Calculated properties

Compound & Symmetry & System & Functional & Remark & Result & lab value \\
\hline
ordered Mg0.8Zn0.2Se & No. 4 & temperature: 300 & derived from AMSET without the carriers' screening of phonons (r2SCAN's bands fitted to HSE06's, with spin-orbit coupling), and from the phonons' Boltzmann equation (r2SCAN) & - & peak n-type ZT at 900 K with the lattice thermal conductivity scaled from 300 K 0.095 & - \\
hexagonal CoNiP & - & - & SCAN+rVV10 & - & electronic DOS in a window of about ±0.2 eV centered on the Fermi energy 0.526 states/eV per atom & - \\
HfRh & Pmma & - & HSE03+SOC & - & calculated electronic band gap 0.00 eV & HfRh (phase not stated): band gap = 0 eV (a metal, no gap) \\
La3Pt4As4 & No. 71 & - & r2SCAN & - & volume-normalised absorption cross-section of a small spherical particle in water over 400–700 nm 14 μm²/μm³; volume-normalised absorption cross-section of a small spherical particle in water over 700–1350 nm 6.6 μm²/μm³ & - \\
C6H4F4Br2P2 & No. 2 & - & PET-MAD-S 1.6+D3(BJ) (machine-learned potential) & - & minimum optical phonon frequency ω_min at the Γ point (imaginary modes negative) 31.34 cm⁻¹ & - \\
NbN (100) [Fm-3m] on a BeS (100) [F-43m] substrate & - & - & r2SCAN+rVV10 & this method failed a lab check: work of separation & ideal work of separation 1.46 J/m2 & - \\
PtPd3 & P-6m2 & - & rSCAN & - & electronic DOS in a window of about ±0.2 eV centered on the Fermi energy 2.068 states/eV per atom; Fermi velocity averaged over the Fermi surface 2.604 10⁵ m/s & - \\
PbZrO3 & Pnma & holes & r2SCAN + spin-orbit coupling & - & max. power factor/τ (T = 300 K) 14 ×10¹⁰ W/(m K² s); max. power factor/τ (T = 600 K) 32 ×10¹⁰ W/(m K² s); max. power factor/τ (T = 900 K) 43 ×10¹⁰ W/(m K² s) & - \\
Ba2P7Cl & No. 11 & - & r2SCAN+rVV10 & - & nearest-neighbour P–P distance 2.14 Å; Ba–Cl nearest-neighbor distance 3.14 Å & - \\
Mn3Fe2Sb(PO4)6 & No. 1 & - & r2SCAN+U & - & C45 0.0 GPa; C46 15.9 GPa; C56 0.9 GPa & - \\
La4Ga3Si5 & Cm & on the lattice of Sc4Ga3Si5 & r2SCAN & - & mean nearest-neighbour distance 2.469 Å; first-shell ⟨d⟩ at the La site 3.031 Å & - \\
gamma-germanium telluride & - & - & LDA & - & maximum zone-centre phonon frequency ω_max of the modelled cell 183.6 cm⁻¹ & - \\